fibrous red P (space group P-1), interstitial P, in the growth that favours it most by r²SCAN+rVV10 with HSE06 band edges => defect formation energy at mid-gap 1.23 eV
ordered MoSe<sub>0.5</sub>S<sub>1.5</sub> (space group #156), hydrogen interstitial defect, in the growth that favours it most by r²SCAN+rVV10 with HSE06 band edges => defect formation energy at mid-gap 1.66 eV
Ga<sub>7</sub>BN<sub>8</sub> (space group #8), nitrogen self-interstitial, in the growth that favours it most by r²SCAN with HSE06 band edges (remark: further charges may be stable) => defect formation energy at mid-gap 4.00 eV
LiHo<sub>3</sub>Ge<sub>2</sub>O<sub>8</sub>F<sub>2</sub> (space group #15), fluorine vacancy, in the growth that favours it most by r²SCAN with HSE06 band edges (remark: further charges may be stable) => defect formation energy at mid-gap 0.57 eV
Cu<sub>2</sub>CdGeSe<sub>2</sub>S<sub>2</sub> (space group #42), substitutional nitrogen impurity at the sulfur site, in the growth that favours it most by r²SCAN with HSE06 band edges => defect formation energy at mid-gap 2.62 eV
ZnInGeAs<sub>3</sub> (space group #8), substitutional magnesium impurity at the indium site, in the growth that favours it most by r²SCAN+rVV10 with HSE06 band edges => defect formation energy at mid-gap 0.48 eV
α-Bi<sub>2</sub>O<sub>3</sub> (space group #14), substitutional carbon impurity at the oxygen site, site 4e at 0.28 0.2 0.21, in the growth that favours it most by r²SCAN with HSE06 band edges (remark: further charges may be stable) => defect formation energy at mid-gap 4.97 eV
ordered Ga<sub>0.25</sub>Al<sub>0.75</sub>Sb (space group #215), substitutional praseodymium impurity at the gallium site, in the growth that favours it most by r²SCAN+rVV10 with HSE06 band edges => defect formation energy at mid-gap 2.52 eV
beta-NaGaO<sub>2</sub>, gallium on the sodium site, in the growth that favours it most by r²SCAN with HSE06 band edges (remark: further charges may be stable) => defect formation energy at mid-gap -0.44 eV
C<sub>6</sub>H<sub>4</sub>Ag<sub>2</sub>N<sub>2</sub>O<sub>5</sub> (space group #14), substitutional fluorine impurity at the oxygen site, site 4e at 0.18 0.52 0.25, in equilibrium with the phases into which the crystal would decompose by r²SCAN+rVV10 with HSE06 band edges (remark: further charges may be stable) => defect formation energy at mid-gap 1.09 eV
Mg6CdZnO8 (space group P4/mmm), Zn vacancy, in the growth that favours it most by r²SCAN with HSE06 band edges (remark: further charges may be stable) => defect formation energy at mid-gap 0.27 eV